- C20H12FeN8Pt (P-1): r²SCAN+rVV10 shifted to the HSE06 gap zero-frequency electronic refractive index 1.97, ε_inf 3.88, RI at 589 nm 2.08, long-wavelength birefringence 0.410, Δn(589 nm) 0.517, Abbe value 9.6
- rubidium ruthenium oxide (Rb3Ru2O6) (R3): r²SCAN shifted to the HSE06 gap zero-frequency electronic refractive index 2.46, ε_inf 6.04, RI at 589 nm 1.26, long-wavelength birefringence 1.239, Δn(589 nm) 2.036, E_onset (direct absorption, α = 1/μm) 1.58 eV